Calculated properties

Q: What does PBEsol give for a slab cut parallel to the (100) plane of Mg₃Pt₇ (slab thickness ca. 14 Å, Miller indices {110} in the underlying cubic lattice, Zn substitution at the outermost Mg positions)?
A: The density of states N(E) averaged over approximately E_F ± 0.2 eV is 0.690 states/eV per atom.